We ran r2SCAN+rVV10 on Ba3 O9 Sn1 Ti2 (space group P-3m1) and found that its cell volume (Z = 1) is 195.9 Å³ and its volume per atom is 13.06 Å³.

When TiNb2C3 (space group P-3m1) is calculated with PET-MAD-S 1.6 (machine-learned potential), the cell volume V (6 atoms) is 65.56 Å³ and the volume per atom is 10.93 Å³.